Simulation summary

Ca2MgNiGa6 [P-3m1]
functional: r2SCAN
E above hull: 91 meV per atom
cohesive energy: 3.16 eV per atom
D(E_F): 0.37 per eV per atom
γ_bare: 8.6 mJ/(mol K²)
crystal density: 4.91 g/cm^3

Ti3Pt4Al [Pmma]
functional: r2SCAN
E above hull: 46 meV per atom
cohesive energy: 6.03 eV per atom
D(E_F): 0.65 per eV per atom
γ_bare: 12.16 mJ/(mol K²)
crystal density: 12.97 g/cm^3
E_form (SOC): -0.973 eV per atom

ordered InAs0.25P0.75 [P-43m]
functional: r2SCAN+rVV10, harmonic
high-to-low edge ratio of the lowest-lying vibrational band gap at the r2SCAN level (1 if no gap opens): 1.22
zero-point energy (ZPE) calculated with r2SCAN: 35.6 meV per atom
r2SCAN vibrational entropy at 298 K: 66.8 J/(mol K)

La3Ni2Ge2 [Immm]
functional: r2SCAN
E above hull: 38 meV per atom
cohesive energy: 4.81 eV per atom
D(E_F): 0.82 per eV per atom
γ_bare: 13.51 mJ/(mol K²)
crystal density: 6.80 g/cm^3

Sc6CS3 [P21/c]
functional: r2SCAN
E above hull: 123 meV per atom
cohesive energy: 5.44 eV per atom
D(E_F): 0.69 per eV per atom
γ_bare: 16.2 mJ/(mol K²)
crystal density: 3.54 g/cm^3

MnScIrO6 [P-31c]
functional: r2SCAN+U
C_V at 50 K: 16.2 J/(mol K)
C_V at 100 K: 56.7 J/(mol K)
C_V at 200 K: 130.5 J/(mol K)
C_V at 298 K: 170.1 J/(mol K)
C_V at 600 K: 208.8 J/(mol K)
C_V at 1000 K: 218.7 J/(mol K)

Ta2Re4Mo [C2/m]
functional: PBEsol+DMFT
Sommerfeld coefficient: 12.439 mJ/(mol K²)

Au3In2:Pd,Sb (6 Pd_Au per 12 Au sites, 2 Sb_In per 8 In sites)
functional: r2SCAN
volume change on formation from the elements: -3.74 %
ΔH_f: -0.354 eV/atom
energy with respect to the most stable combination of other phases: 0.020 eV/atom

ordered Mg0.25Cd0.75S [P-43m]
functional: PET-OMAD-S (machine-learned potential)
frequency of the lowest Γ-point optical mode (negative values denote imaginary frequencies): 51.50 cm^-1
average linear thermal expansion coefficient at 300 K: 3.671 10⁻⁶/K
Grüneisen constant γ at 300 K: 0.413
heat capacity at constant pressure (300 K): 45.82 J/(mol K)
entropy (298.15 K): 67.78 J/(mol K)

CuZnCr4S8 [F-43m]
functional: r2SCAN
S_vib at 50 K: 20 J/(mol K)
S_vib at 100 K: 87 J/(mol K)
S_vib at 200 K: 235 J/(mol K)
S_vib at 298 K: 353 J/(mol K)
S_vib at 600 K: 581 J/(mol K)
S_vib at 1000 K: 756 J/(mol K)

CaAg2V4O12 [P4/nbm]
functional: r2SCAN
S_vib at 50 K: 42 J/(mol K)
S_vib at 100 K: 129 J/(mol K)
S_vib at 200 K: 294 J/(mol K)
S_vib at 298 K: 426 J/(mol K)
S_vib at 600 K: 705 J/(mol K)
S_vib at 1000 K: 933 J/(mol K)

RbZn(HSeO3)2Br [P2/c]
functional: r2SCAN
C_V at 50 K: 77 J/(mol K)
C_V at 100 K: 135 J/(mol K)
C_V at 200 K: 195 J/(mol K)
C_V at 298 K: 231 J/(mol K)
C_V at 600 K: 280 J/(mol K)
C_V at 1000 K: 300 J/(mol K)

Y3FeAl3Si2 [P-62m]
functional: PBEsol, quasi-harmonic to first order, at constant pressure, with the electrons' part, if any
C_p at 300 K (PBEsol): 208.8 J/(mol K)

Hf2V3Rh [R-3m]
functional: PBEsol+DMFT
Sommerfeld coefficient: 9.912 mJ/(mol K²)

Ba [Im-3m]
functional: PBEsol
average linear thermal expansion coefficient at 300 K: 19.39 10⁻⁶/K
Grüneisen constant γ at 300 K: 0.718
heat capacity at constant pressure (300 K): 26.04 J/(mol K)
entropy (298.15 K): 62.59 J/(mol K)
experiment: linear thermal expansion coefficient 18.4 10⁻⁶/K (bcc, 293 K), Grüneisen parameter 0.86 (bcc), heat capacity 28 J/(mol K) (bcc, 298 K), standard entropy 62.8 J/(mol K) (bcc, 298 K)

Zr4W2Ga3C3 [C2/c]
functional: r2SCAN
E above hull: 22 meV per atom
cohesive energy: 6.49 eV per atom
D(E_F): 0.30 per eV per atom
γ_bare: 8.4 mJ/(mol K²)
crystal density: 8.88 g/cm^3
E_form (SOC): -0.646 eV per atom

SrHfBi3 [Pbcm]
functional: r2SCAN+rVV10
E above hull: 22 meV per atom
cohesive energy: 3.78 eV per atom
D(E_F): 0.51 per eV per atom
γ_bare: 6.05 mJ/(mol K²)
crystal density: 9.47 g/cm^3
E_form (SOC): -0.528 eV per atom

ScIrPdIn [I-4m2]
functional: PBEsol+DMFT
Sommerfeld coefficient: 3.992 mJ/(mol K²)

Zr2V3Si4 [P21/c]
functional: r2SCAN
E above hull: 0.0 meV per atom
cohesive energy: 5.73 eV per atom
D(E_F): 0.47 per eV per atom
γ_bare: 9.99 mJ/(mol K²)
crystal density: 5.55 g/cm^3

CrB-type YGe
functional: r2SCAN, harmonic, at constant volume
harmonic heat capacity at 298 K by r2SCAN: 47.6 J/(mol K)

Ga3AlN4 [Pm]
functional: r2SCAN
mean atomic volume V_at (T = 300 K): 11.22 Å^3/atom
density at 300 K: 5.40 g/cm^3
B_static: 201 GPa
incompressibility at 0 K: 196 GPa
incompressibility at 300 K: 195 GPa
isobaric heat capacity at 300 K: 136.0 J/(mol K)

VRuIrGa [F-43m]
functional: PBEsol+DMFT
Sommerfeld coefficient: 19.960 mJ/(mol K²)

Ti6RhZn5 [Immm]
functional: r2SCAN
E above hull: 63 meV per atom
cohesive energy: 3.72 eV per atom
D(E_F): 0.55 per eV per atom
γ_bare: 15.5 mJ/(mol K²)
crystal density: 6.52 g/cm^3

VMoN [P4/nmm]
functional: PBEsol+DMFT
Sommerfeld coefficient: 4.941 mJ/(mol K²)